crystal  space group  theory  result
AlAuCu  Ama2  r²SCAN  mean Bader basin volume (Cu) 13.5 Å³; mean Bader basin volume (Au) 22.7 Å³; mean Bader basin volume (Al) 6.9 Å³
FeNi$_{5}$V$_{4}$  P4/mmm  r²SCAN  mean Bader basin volume (V) 10.1 Å³; mean Bader basin volume (Fe) 10.7 Å³; mean Bader basin volume (Ni) 12.8 Å³
TaV$_{2}$W$_{2}$  R$\bar{3}$m  r²SCAN  mean Bader basin volume (Ta) 15.6 Å³; mean Bader basin volume (V) 11.1 Å³; mean Bader basin volume (W) 19.4 Å³
Pd$_{2}$SSc$_{6}$  P2$_{1}$/c  r²SCAN  mean Bader basin volume (Sc) 15.5 Å³; mean Bader basin volume (Pd) 36.7 Å³; mean Bader basin volume (S) 24.2 Å³
AgKPb$_{2}$  Cmcm  r²SCAN  mean Bader basin volume (K) 22.0 Å³; mean Bader basin volume (Ag) 25.8 Å³; mean Bader basin volume (Pb) 36.8 Å³
Al$_{3}$C$_{3}$Hf$_{2}$V$_{4}$  C2/c  r²SCAN  mean Bader basin volume (Hf) 14.0 Å³; mean Bader basin volume (V) 10.2 Å³; mean Bader basin volume (Al) 17.7 Å³; mean Bader basin volume (C) 11.4 Å³
NO$_{2}$PaSr  I4/mcm  r²SCAN  mean Bader basin volume (Sr) 17.6 Å³; mean Bader basin volume (Pa) 15.9 Å³; mean Bader basin volume (O) 14.4 Å³; mean Bader basin volume (N) 17.5 Å³
indium tantalate  Pbcn  r²SCAN  mean Bader basin volume (In) 11.2 Å³; mean Bader basin volume (Ta) 9.2 Å³; mean Bader basin volume (O) 12.8 Å³
O$_{7}$PuSTe  P2$_{1}$/c  r2SCAN+rVV10  mean Bader basin volume (Pu) 15.2 Å³; mean Bader basin volume (Te) 17.3 Å³; mean Bader basin volume (S) 3.5 Å³; mean Bader basin volume (O) 13.4 Å³
Co$_{9}$Sc$_{2}$Ta  R$\bar{3}$m  r²SCAN  mean Bader basin volume (Sc) 10.3 Å³; mean Bader basin volume (Ta) 15.8 Å³; mean Bader basin volume (Co) 13.1 Å³
TaTi  P2$_{1}$/m  r²SCAN  mean Bader basin volume (Ti) 13.5 Å³; mean Bader basin volume (Ta) 21.7 Å³
P$_{7}$Rh$_{12}$Sr$_{2}$  P$\bar{3}$  r²SCAN  mean Bader basin volume (Sr) 15.3 Å³; mean Bader basin volume (Rh) 15.4 Å³; mean Bader basin volume (P) 13.5 Å³
S$_{6}$Sc$_{2}$TeTl$_{2}$  C2/m  r2SCAN+rVV10  mean Bader basin volume (Tl) 30.2 Å³; mean Bader basin volume (Sc) 10.2 Å³; mean Bader basin volume (Te) 18.9 Å³; mean Bader basin volume (S) 28.6 Å³
RuSeTe  Fdd2  r²SCAN  mean Bader basin volume (Ru) 16.7 Å³; mean Bader basin volume (Te) 24.3 Å³; mean Bader basin volume (Se) 21.6 Å³
Sc$_{5}$Zn$_{4}$Zr  P4/mmm  r²SCAN  mean Bader basin volume (Sc) 12.8 Å³; mean Bader basin volume (Zr) 32.2 Å³; mean Bader basin volume (Zn) 24.9 Å³
Y2Ti2O7  Cmc21  r²SCAN  mean Bader basin volume (Y) 12.6 Å³; mean Bader basin volume (Ti) 7.0 Å³; mean Bader basin volume (O) 13.0 Å³
AsNa$_{2}$Te$_{2}$  P2$_{1}$2$_{1}$2$_{1}$  r2SCAN+rVV10  mean Bader basin volume (Na) 10.5 Å³; mean Bader basin volume (As) 26.1 Å³; mean Bader basin volume (Te) 49.8 Å³
Mn3CoB4  Pm  r²SCAN  mean Bader basin volume (Mn) 8.7 Å³; mean Bader basin volume (Co) 9.2 Å³; mean Bader basin volume (B) 7.5 Å³
CrPaS$_{4}$Tl$_{2}$  P2/m  r²SCAN  mean Bader basin volume (Tl) 29.5 Å³; mean Bader basin volume (Cr) 12.1 Å³; mean Bader basin volume (Pa) 19.3 Å³; mean Bader basin volume (S) 26.4 Å³
CaCu$_{6}$Zn$_{6}$  Immm  r²SCAN  mean Bader basin volume (Ca) 12.8 Å³; mean Bader basin volume (Cu) 13.7 Å³; mean Bader basin volume (Zn) 14.5 Å³
Ge$_{2}$Mg$_{8}$Rh  C2/m  r²SCAN  mean Bader basin volume (Mg) 7.7 Å³; mean Bader basin volume (Rh) 59.3 Å³; mean Bader basin volume (Ge) 46.2 Å³
YMgCrS4  Imma  r²SCAN  mean Bader basin volume (Y) 13.9 Å³; mean Bader basin volume (Mg) 6.7 Å³; mean Bader basin volume (Cr) 10.3 Å³; mean Bader basin volume (S) 30.3 Å³
barium arsenide  P$\bar{3}$m1  r2SCAN+rVV10  mean Bader basin volume (Ba) 30.7 Å³; mean Bader basin volume (As) 47.5 Å³
ordered Sr$_{0.5}$Ca$_{0.5}$B$_{6}$  Fm$\bar{3}$m  r²SCAN  mean Bader basin volume (Sr) 16.5 Å³; mean Bader basin volume (Ca) 13.3 Å³; mean Bader basin volume (B) 9.5 Å³
InIr$_{8}$La$_{3}$  R3m  r²SCAN  mean Bader basin volume (La) 18.4 Å³; mean Bader basin volume (Ir) 18.9 Å³; mean Bader basin volume (In) 17.0 Å³
Br$_{6}$GeSnSr  P4$_{2}$nm  r2SCAN+rVV10  mean Bader basin volume (Sr) 19.7 Å³; mean Bader basin volume (Sn) 23.5 Å³; mean Bader basin volume (Ge) 17.7 Å³; mean Bader basin volume (Br) 41.4 Å³
CoGaNiZn  F$\bar{4}$3m  r²SCAN  mean Bader basin volume (Co) 11.9 Å³; mean Bader basin volume (Ni) 12.2 Å³; mean Bader basin volume (Zn) 11.0 Å³; mean Bader basin volume (Ga) 12.1 Å³
Ga$_{3}$Ru$_{4}$Ta  I4/mmm  r²SCAN  mean Bader basin volume (Ta) 12.2 Å³; mean Bader basin volume (Ru) 16.5 Å³; mean Bader basin volume (Ga) 11.2 Å³
Co$_{6}$IrRh  P$\bar{6}$m2  r²SCAN  mean Bader basin volume (Co) 10.3 Å³; mean Bader basin volume (Rh) 14.9 Å³; mean Bader basin volume (Ir) 16.9 Å³
NiPt$_{3}$Sc$_{2}$  Cmmm  r²SCAN  mean Bader basin volume (Sc) 9.5 Å³; mean Bader basin volume (Ni) 12.3 Å³; mean Bader basin volume (Pt) 20.7 Å³
AlIr$_{2}$LaTa  I$\bar{4}$m2  r²SCAN  mean Bader basin volume (La) 20.8 Å³; mean Bader basin volume (Ta) 15.4 Å³; mean Bader basin volume (Ir) 28.4 Å³; mean Bader basin volume (Al) 6.8 Å³
Mn$_{8}$N  I4/mmm  r²SCAN  mean Bader basin volume (Mn) 14.1 Å³; mean Bader basin volume (N) 9.9 Å³